## orthorhombic perovskite lanthanum gallate
DFT (r2SCAN) results
hole effective mass along a: 1.9 m0
c-axis hole effective mass: 2.1 m0
b-axis hole mass m_h,b: 2.4 m0

## K2Pd(IO3)6 [R-3]
DFT (r2SCAN) results
K 3p PDOS per atom integrated over occupied states: 6.0
K 3p-band center vs. VBM (occupied states): -10.78 eV
Pd 4d PDOS per atom integrated over occupied states: 7.9
Pd 4d-band center vs. VBM (occupied states): -3.47 eV
I 5p PDOS per atom integrated over occupied states: 2.3
I 5p-band center vs. VBM (occupied states): -4.97 eV

## TiNiRuPt [Pmmm, no. 47]
DFT (r2SCAN) results
Ni NQCC (absolute value): 3.86 MHz
position of the highest-frequency peak in the nickel NQR spectrum: 1.93 MHz
V_zz at the Ru nucleus: -6.15 ×10²¹ V/m²
Ru quadrupolar asymmetry parameter η_Q: 0.82
Ru NQCC (absolute value): 68.4 MHz
position of the highest-frequency peak in the ruthenium NQR spectrum: 18.6 MHz

## alpha-PbO2-type germanium dioxide [Pbcn, no. 60]
first-order quasi-harmonic phonons in HSE06 (with r²SCAN's k-mesh correction) results
largest principal thermal expansion coefficient α_max (HSE06, 300 K): 6.3 ppm/K

## LiCeIn2Cl6 [C2/m, no. 12]
r²SCAN+U results
V_zz at the Li nucleus: -0.03 ×10²¹ V/m²
Li quadrupolar asymmetry parameter η_Q: 0.50
Li NQCC (absolute value): 0.029 MHz
position of the highest-frequency peak in the lithium NQR spectrum: 0.015 MHz
V_zz at the In nucleus: -1.46 ×10²¹ V/m²
In quadrupolar asymmetry parameter η_Q: 0.72

## Mo4STe7 [P3m1], -2% uniaxial strain along [0001]
r²SCAN+rVV10 results
lowest zone-centre optic mode frequency (negative when imaginary): 18.22 cm⁻¹

## Ni4Ta2O9 [P-3c1, no. 165], for T = 600 K
r²SCAN+U results
median phonon mean free path for heat conduction: 35 nm
median phonon group velocity (heat-carrying modes): 3.1 km/s
median phonon scattering time for heat-carrying modes: 8.5 ps

## NH4Sn(SO4)F [P21/c], (010) surface, ending in H over N
r²SCAN+rVV10 results
surface energy: 0.29 J m⁻²

## Rb4FeTeCl12 [P4/mmm, no. 123]
r²SCAN+U+rVV10 results
μ_Fe: 4.00 μ_B
μ_Te: -0.08 μ_B

## Rb4H2S [I4_1/amd, no. 141]
r²SCAN+rVV10 results
ΔE_hull: 34 meV per atom
cohesive energy per atom: 2.23 eV atom⁻¹
mass per unit volume: 2.79 g/cm^3

## Ba3HfO5 [P3121]
hybrid DFT (HSE06) results
calculated minimum direct band gap: 4.99 eV
calculated electronic band gap E_g with SOC included: 4.90 eV
mass per unit volume: 6.62 g/cm^3
energy relative to competing phases: 82 meV per atom

## Sn4TeSe4 [I4/m, no. 87]
r²SCAN+rVV10 results
average net Bader charge per Sn atom: 0.96 e
average net Bader charge per Te atom: -0.58 e
average net Bader charge per Se atom: -0.81 e

## CsFeHfS3 [P-1, no. 2]
hybrid DFT (HSE06) results
calculated E_gap: 0.89 eV

## Rb3Y2ScS6 [C2/m, no. 12]
r²SCAN+rVV10 results
mean Rb Bader volume: 26.7 Å³
mean Y Bader volume: 14.5 Å³
mean Sc Bader volume: 10.5 Å³
mean S Bader volume: 32.0 Å³

## Sr2NiRuZn6 [R-3m, no. 166]
DFT (r2SCAN) results
V_zz at the Zn nucleus: -10.7 ×10²¹ V/m²
Zn quadrupolar asymmetry parameter η_Q: 0.12
Zn NQCC (absolute value): 31.5 MHz
position of the highest-frequency peak in the zinc NQR spectrum: 9.43 MHz

## Al3B2As5 [R3m, no. 160]
SevenNet-l3i5 (machine-learned potential) results
lowest zone-centre optic mode frequency (negative when imaginary): 46.09 cm⁻¹

## C4H12AuN [P4/nmm, no. 129]
r²SCAN+rVV10 results
calculated E_gap: 3.49 eV

## SrPdIn2 [Cmcm]
DFT (r2SCAN) results
rms displacement u_rms of Sr along [100] at T = 298 K: 0.112 angstrom
root-mean-square displacement of strontium atoms along b at 298 K: 0.103 angstrom
root-mean-square displacement of strontium along the c axis at 298 K: 0.114 angstrom
rms displacement u_rms of Pd along [100] at T = 298 K: 0.097 angstrom
root-mean-square displacement of palladium atoms along b at 298 K: 0.106 angstrom
root-mean-square displacement of palladium along the c axis at 298 K: 0.102 angstrom

## In3Bi [I4/mmm, no. 139]
r²SCAN+rVV10 results
(ρλ)_max (worst transport axis): 11.6 ×10⁻¹⁶ Ω m²

## Ca2AlNbO6 [P21/c]
PBE+D3 results
calculated E_gap: 3.63 eV

## BaAg2Si2 [P4/nmm, no. 129]
DFT (r2SCAN) results
atomic volume: 21.9 Å^3/atom

## FrKF2 [R-3m, no. 166]
DFT (PBEsol) results
compression modulus: 27 GPa

## Ca3BeN2O [P4/mmm, no. 123]
DFT (PBEsol) results
compression modulus: 99 GPa

## MgCdZn2Be4Te8 [P-4, no. 81]
DFT (r2SCAN) results
calculated E_gap: 2.45 eV

## YPd2In5 [Immm, no. 71]
DFT (r2SCAN) results
remark: metallic, and in good metals electrons carry most of the heat
ratio of bulk modulus to shear modulus: 3.13
P-wave velocity V_P: 3.84 km/s
transverse sound velocity: 1.82 km/s
average sound speed v_avg: 2.05 km/s
Debye temperature: 217 K
minimum phonon thermal conductivity: 0.53 W/(m K)

## orthorhombic tantalum(V) nitride, Ru_Ta, 8f lattice site located at 0, 0.13, 0.56
DD-RSH-CAM results
ZPL (e⁻ capture at q = 0): 1.20 eV
relaxation energy for electron capture in charge state 0: 0.45 eV
mean phonon energy E_ph for capture of an electron by the 0 charge state: 69 meV
lower bound on the Huang–Rhys factor S for electron capture in charge state 0: 6.5
classical nonradiative multiphonon (NMP) barrier for electron capture in charge state 0: 0.31 eV
PL peak position for radiative electron capture by the 0 charge state: 0.75 eV

## Nb10Ge7 [P-3m1, no. 164]
DFT (r2SCAN) results
d_NN(Nb–Ge): 2.52 angstrom
nearest-neighbour spacing d(Nb–Nb): 2.69 angstrom

## RbScO2 [P6_3/mmc, no. 194]
DFT (r2SCAN) results
lowest zone-centre optic mode frequency (negative when imaginary): 69.27 cm⁻¹
orientation-averaged phonon thermal conductivity at room temperature: 9.337 W/(m K)
κ_ph(300 K) perpendicular to the c axis: 10.38 W/(m K)
κ_L,c(300 K): 7.256 W/(m K)
average lattice thermal conductivity of the isotopically pure crystal at room temperature: 9.414 W/(m K)

## Cu4Ge2Se5S [P1]
SevenNet-0+D3(BJ) (machine-learned potential) results
Voigt–Reuss–Hill shear modulus: 14.74 GPa
VRH-averaged elastic modulus E: 41.33 GPa
highest Gamma-point phonon wavenumber of the calculated cell: 298.0 cm⁻¹
Cu2GeSe3–Cu2GeS3 mixing energy (Cc endmembers as reference): 8.686 meV per atom
ν_VRH: 0.402
polycrystalline longitudinal sound velocity: 4.029 km/s

## K3BiTe3 [P2_13, no. 198]
r²SCAN shifted to the HSE06 gap + SOC results
static refractive index n(0): 2.49
high-frequency dielectric constant ε_∞: 6.19
refractive index at 589 nm: 2.99
direct-transition absorption onset at α = 1 × 10⁴ cm⁻¹: 1.79 eV
calculated absorption onset energy minus bandgap: 0.07 eV
direct-transition absorption onset at α = 10 × 10⁴ cm⁻¹: 1.93 eV

## 50MgO-50SiO2 glass (mol%)
r²SCAN+rVV10 results
remark: a learned potential made the glass
average Born effective charge of Mg: 2.02 e
average Born effective charge of O: -1.68 e
average Born effective charge of Si: 3.02 e

## ZnO/MgxZn1−xO (x = 0.25) heterojunction, pseudomorphic on ZnO(0001)
HSE06 + SOC results
remark: this method failed a lab check: barrier for holes
VBO (ZnO − Mg0.25Zn0.75O): 0.230 eV